Simulation summary

formula; space group; system; theory; result
BaO6; C2/c; -; vdW-DF2; theoretical E_g 0.00 eV
HfZrAl2 intermetallic; No. 38; -; r2SCAN meta-GGA; "Drude plasma energy ħΩ_p 4.64 eV; RMS Fermi velocity 5.40 ×10⁵ m/s; ρ_0λ product 12.9 ×10⁻¹⁶ Ω m²; lowest Drude plasma frequency 3.45 eV; highest plasma frequency ω_p in any direction 6.27 eV; resistivity–mean free path product along the best axis 7.21 ×10⁻¹⁶ Ω m²"
LiAl(CO3)2; No. 148; -; r2SCAN+U; "shear modulus of elasticity 59 GPa; Young modulus 144 GPa"
Cs2Zn(SO4)2·6H2O Tutton's salt; -; -; r2SCAN meta-GGA; "Pugh ratio (K/G) 2.88; longitudinal speed of sound 3.71 km s⁻¹; transverse sound velocity 1.81 km s⁻¹; mean sound velocity v_m 2.03 km s⁻¹; θ_D 267 K; glass limit of κ_lat 0.79 W/m·K"
HoMn6Sn4Ge2 (holmium manganese tin germanide); No. 191; (10-11) face; RPBE; surface formation energy 1.02 J/m²
SrGeF; R-3m; -; r2SCAN shifted to the HSE06 gap; "theoretical optical absorption onset relative to E_g 0.54 eV; direct optical absorption onset E_onset at 10 μm⁻¹ 1.89 eV; α at 589 nm (direct transitions only) 16 per μm; ideal solar conversion efficiency of a 0.5 micron thick PV cell without phonon-assisted absorption 20.9 %"
Y3NiPd2 intermetallic; No. 11; -; r2SCAN meta-GGA; "ε′(633 nm) -3.2; imaginary part of the dielectric function at 633 nm 16"
InGa4P5 (indium gallium phosphide); No. 160; -; HSE06 hybrid DFT; "theoretical direct band gap 1.976 eV; directionally averaged hole effective mass (harmonic mean) 0.285 m₀"